Computed values

Q: What does r2SCAN+D3(BJ) give for WReS₂Te₂ in Cm?
A: The volume of the unit cell is 517.6 Å³, the number of atoms in the cell is 24 and the volume per atom is 21.57 Å³.

Q: What does SevenNet-0 (machine-learned potential) give for ordered Sc₀.₇₅In₀.₂₅N in C2/c?
A: The volume of the unit cell (32 atoms) is 377.0 Å³.

Task: estimate the r²SCAN result for W in Im-3m.
Answer: volume of the unit cell (2 atoms) 31.81 Å³

Task: estimate the PBEsol result for InGaAs₂ in P4/mmm.
Answer: volume of the unit cell 83.17 Å³, number of formula units Z 1 and volume per atom 20.79 Å³

Task: estimate the PBEsol result for In₂AgSb in Amm2.
Answer: volume of the unit cell (Z = 2) 218.7 Å³

Task: estimate the PBE result for Zn3PbSn2As6 in P-4m2.
Answer: volume of the unit cell (Z = 1) 321.3 Å³ and volume per atom 26.77 Å³

Task: estimate the r2SCAN+rVV10 result for MnCrS₄ in P2/m.
Answer: volume of the unit cell 104.9 Å³ and number of atoms in the cell 6

Q: What does PBEsol give for SrY3Pd4 in Im-3m?
A: The volume of the unit cell is 342.7 Å³ and the number of atoms in the cell is 16.

Task: estimate the r²SCAN result for La₃Mg₇Ag₂ in R-3m.
Answer: volume of the unit cell (hexagonal axes, 36 atoms) 927.4 Å³

Q: What does LDA give for ordered Cd₀.₈Hg₀.₂O in I4/m?
A: The volume of the unit cell is 255.8 Å³ and the number of atoms in the cell is 20.

Q: What does PBEsol give for SnCSi₂O₈ in P3m1?
A: The volume of the unit cell (Z = 1) is 209.7 Å³.

Task: estimate the PBEsol result for FeSi-type OsSi in P2₁3.
Answer: volume of the unit cell 106.8 Å³ and number of formula units Z 4

Task: estimate the MS1 result for ZnAl₂ZrN₄ in Pm.
Answer: volume of the unit cell 96.44 Å³ and number of atoms in the cell 8

Task: estimate the PET-OMat-S+D3(BJ) (machine-learned potential) result for Cd₆SeSTe₄ in P3.
Answer: volume of the unit cell (Z = 1) 383.2 Å³ and volume per atom 31.93 Å³

Q: What does r²SCAN give for Ti₂WRe in Fm-3m?
A: The volume of the unit cell is 245.8 Å³, the number of formula units Z is 4 and the volume per atom is 15.36 Å³.

Task: estimate the r²SCAN result for ZnGaAlF₆ in P312.
Answer: volume of the unit cell 128.9 Å³ and number of atoms in the cell 9